Task: estimate the r2SCAN result for YZrIn₂ (Fm-3m, #225).
Answer: unit cell volume 387.4 Å³ and number of atoms in the cell 16

Task: estimate the HSE06 result for Pd₄Ni₄Pt (I4/mmm, #139).
Answer: unit-cell volume 246.8 Å³, number of atoms in the cell 18 and volume per atom 13.71 Å³

Q: What does r2SCAN give for KSrCO₃F (P-6m2, #187)?
A: The cell volume V is 112.7 Å³ and the number of formula units Z is 1.

Task: estimate the SevenNet-0 (machine-learned potential) result for GaScO₃ (R-3, #148).
Answer: unit cell volume (hexagonal axes, 30 atoms) 329.6 Å³

Q: What does PBEsol+D3(BJ) give for Cd₄HgSe₅ (I-4m2, #119)?
A: The unit cell volume is 561.8 Å³ and the number of formula units Z is 2.

Q: What does PBEsol give for MgCd₄S₃Te₂ (R3m, #160)?
A: The volume of the unit cell (hexagonal axes) is 840.6 Å³, the number of formula units Z is 3 and the volume per atom is 28.02 Å³.

Task: estimate the r2SCAN result for TlCu₂Te₂ (I4/mmm, #139).
Answer: unit cell volume 250.1 Å³ and number of atoms in the cell 10

Q: What does r2SCAN give for Pb₈O₅(AsO₄)₂ (C2/m, #12)?
A: The conventional cell volume (92 atoms) is 1664 Å³.

Task: estimate the PBEsol result for UNiBi₂ (P4/nmm, #129) (remark: not the ground state).
Answer: unit-cell volume (Z = 2) 179.7 Å³

Task: estimate the PET-OMat-S (machine-learned potential) result for Mo3PtB4 (Pmmm).
Answer: volume of the conventional unit cell (8 atoms) 83.64 Å³ and volume per atom 10.45 Å³

Q: What does r2SCAN+rVV10 give for C₁₈H₃₆Cl₄N₈O₆Pt (P-1, #2)?
A: The cell volume is 715.4 Å³ and the number of atoms in the cell is 73.

Task: estimate the HSE06 result for Fe₂RuIn₃ (P4/mmm, #123) (remark: doubtful).
Answer: unit cell volume (Z = 1) 103.1 Å³

Q: What does r2SCAN give for HfZr₃SiN₂ (C2, #5)?
A: The unit cell volume (14 atoms) is 228.6 Å³.

Q: What does LDA give for MoC (Cmcm)?
A: The volume of the unit cell is 84.33 Å³ and the number of formula units Z is 4.

Task: estimate the LAK result for Pb₂NbO₂(SeO₃)₂Cl (P2₁, #4).
Answer: unit-cell volume 480.8 Å³ and number of atoms in the cell 28

Q: What does PBE give for α-quartz SiO₂ (P3₁21, #152)?
A: The conventional cell volume is 120.3 Å³ and the number of atoms in the cell is 9.

Q: What does LDA give for Ni2PtSi6 (Immm)?
A: The unit-cell volume is 247.7 Å³ and the number of atoms in the cell is 18.

Task: estimate the r2SCAN result for Rh4GaGe3 (R3).
Answer: unit cell volume (hexagonal axes) 343.2 Å³ and number of atoms in the cell 24

Q: What does r2SCAN+rVV10 give for LaPdBi₂ (P4/nmm, #129)?
A: The unit cell volume (Z = 2) is 216.7 Å³.

Task: estimate the MACE-MPA-0 (machine-learned potential) result for AgHgInTe3 (Cm).
Answer: volume of the unit cell (Z = 2) 429.2 Å³

Task: estimate the PBE result for PdCo₃ (R-3m, #166).
Answer: unit cell volume (hexagonal axes, Z = 3) 146.1 Å³

Q: What does PBE give for Ni₂Ag₃Sn₂ (Pnma, #62)?
A: The cell volume (28 atoms) is 488.3 Å³.

Task: estimate the MACE-MPA-0 (machine-learned potential) result for CoPt2Ni (Pmmm).
Answer: cell volume 54.06 Å³ and number of atoms in the cell 4

Task: estimate the SevenNet-0 (machine-learned potential) result for Sr₂HfRuO₆ (P4/mbm, #127).
Answer: unit cell volume (Z = 2) 264.4 Å³

Task: estimate the PBE result for cubic SrTiO3 (Pm-3m).
Answer: volume of the unit cell 61.07 Å³, number of atoms in the cell 5 and volume per atom 12.21 Å³

Task: estimate the PBE result for BaCuNiAs2 (I-4m2).
Answer: volume of the unit cell (Z = 2) 208.2 Å³

Task: estimate the r2SCAN result for Gd₃YIr₆Ga₂ (R3m, #160).
Answer: unit-cell volume (hexagonal axes) 647.4 Å³, number of formula units Z 3 and volume per atom 17.98 Å³

Q: What does MACE-MPA-0 (machine-learned potential) give for Y₁₀FeNiTe₈ (P4/m, #83)?
A: The unit cell volume is 568.2 Å³, the number of atoms in the cell is 20 and the volume per atom is 28.41 Å³.

Task: estimate the r2SCAN+D3(BJ)-ATM result for SrUO₄ (R-3m, #166).
Answer: unit cell volume (hexagonal axes) 245.4 Å³ and number of formula units Z 3

Task: estimate the r2SCAN result for Si7P6S2 (P2/m).
Answer: volume of the unit cell (Z = 2) 757.8 Å³

Q: What does MACE-MPA-0 (machine-learned potential) give for Ca₂ZnCdAs₂ (P2/m, #10)?
A: The conventional cell volume is 298.8 Å³ and the number of formula units Z is 2.

Task: estimate the r2SCAN result for Na2SrO2 (P-3m1).
Answer: volume of the conventional unit cell 75.20 Å³, number of atoms in the cell 5 and volume per atom 15.04 Å³